Sr2GaOsO6 (strontium gallium osmium oxide) in P4/mmm; hybrid DFT (HSE06); volume of the conventional unit cell (Z = 1) 119.8 Å³
Cu-Ga compound Cu3Ga in Pm-3m; PET-OMAD-S (machine-learned potential); unit-cell volume 48.02 Å³; number of atoms in the cell 4
B2TeSe2 in Cmcm; r2SCAN+rVV10; volume of the conventional unit cell (20 atoms) 481.2 Å³; volume per atom 24.06 Å³
InGa2As3 (indium gallium arsenide) in C222; DFT (r2SCAN); conventional cell volume (24 atoms) 589.8 Å³
Y-Fe-Bi compound Y6FeBi2 in P-62m; PET-OMat-S (machine-learned potential); volume of the conventional unit cell 253.2 Å³; number of atoms in the cell 9; volume per atom 28.13 Å³
In2GaNAs2 in P3m1; SevenNet-l3i5 (machine-learned potential); unit cell volume (6 atoms) 137.9 Å³
InP (indium phosphide) in Pnnm; r2SCAN+rVV10; unit-cell volume (8 atoms) 211.5 Å³; volume per atom 26.44 Å³
TaSbAs in C2/m; DFT (r2SCAN); cell volume V 247.8 Å³; number of formula units Z 4